DFT results

BaSb (space group P-62m, hexagonal), 300 K | r2SCAN+rVV10 | phononic part of the thermal conductivity: 2.2 W/m·K | lattice thermal conductivity κ<sub>l</sub> in the absence of isotopic disorder: 2.2 W/m·K | lattice contribution to the thermal conductivity with 100 nm grains: 1.5 W/m·K | lattice component of thermal diffusivity: 2.3 mm²/s | C<sub>V</sub>: 0.95 MJ/(m³ K) | heat-capacity-weighted anharmonic linewidth-to-frequency ratio in percent: 1.6
trigonal strontium lanthanum nickel arsenide SrLaNi2As2 (space group P-3m1) | r2SCAN | shear elastic modulus: 43.0 GPa | modulus of elasticity: 111 GPa | Poisson ratio (ν): 0.29 | crystallographic density D<sub>x</sub>: 6.49 g/cm3 | B: 84.6 GPa | universal anisotropy index (5G_V/G<sub>R</sub> + K<sub>V</sub>/K<sub>R</sub> − 6): 0.18
Lu<sub>6</sub>Ge<sub>4</sub>O<sub>17</sub> (space group P2/c, monoclinic), pair of Ge_Lu and Lu_Ge antisite defects, charge: 0 | r2SCAN | energy cost of swapping two nearby atoms: 2.91 eV
Sn<sub>2</sub>Mo<sub>2</sub>S<sub>5</sub>Se<sub>3</sub> (space group Cm, monoclinic), two-dimensional crystal, 2-layer slab | r2SCAN+D3(BJ)-ATM (remark: doubtful) | surface ionization energy: 5.3 eV
AlF3 (space group Cmcm), at 600 K | r2SCAN | κ<sub>ph</sub> ∥ a: 5.4 W/m·K | κ<sub>L</sub>,b: 4.9 W/m·K | phonon thermal conductivity parallel to c: 7.1 W/m·K
C<sub>4</sub>H<sub>6</sub>Cl<sub>2</sub>N<sub>2</sub>OV (space group P-1, triclinic) | r2SCAN+rVV10 | bulk modulus B<sub>0</sub>: 11 GPa
ThNBr (space group P4/nmm, tetragonal), ε<sub>biax</sub> = -0.5% in the (001) plane | PBEsol (remark: doubtful: it relaxed to a cell whose proportions differ from the given one's by over 8%) | lowest optical-branch frequency at the BZ center (negative for an imaginary mode): 79.75 cm⁻¹
Mn<sub>3</sub>As<sub>2</sub> (space group C2/m, monoclinic) | r2SCAN | density of states at the Fermi level: 0.30 per eV per atom
melt-quenched amorphous Ta<sub>2</sub>O<sub>5</sub>-doped SiO<sub>2</sub> (5.3 mol% Ta<sub>2</sub>O<sub>5</sub>) | HSE06 (remark: a learned potential made the glass) | calculated bandgap with tail states: 5.799 eV
CrV<sub>2</sub>S<sub>4</sub> (space group C2/m, monoclinic) | r2SCAN | maximum sphere-projected spin moment: 2.66 μ_B
AuGaSe2 (space group P42/m) | r2SCAN+rVV10 and r2SCAN | electron Fröhlich parameter α<sub>e</sub>: 0.614 | stabilisation energy of the electron polaron: 17 meV | electron polaron mass: 0.73 m_e | dimensionless Fröhlich hole–phonon coupling constant: 0.593 | stabilisation energy of the hole polaron: 16 meV | polaron-renormalized hole effective mass: 0.70 m_e
Ta<sub>4</sub>AlC<sub>3</sub> MAX phase | B3LYP (remark: without LO-TO splitting) | maximum zone-center phonon frequency (no LO-TO splitting): 697 cm⁻¹; vs observed: highest zone-centre phonon = 685 cm⁻¹ (α, highest Raman-active mode, E1g, Raman spectroscopy)